Calculated properties

Q: What does r2SCAN meta-GGA give for InOY$_3$ [P6$_3$/mmc, hexagonal]?
A: The formation energy is -1.56 eV atom⁻¹.

Task: estimate the r2SCAN meta-GGA result for Al$_{11}$GeMg$_{17}$ [Cm, monoclinic].
Answer: formation energy -0.02 eV atom⁻¹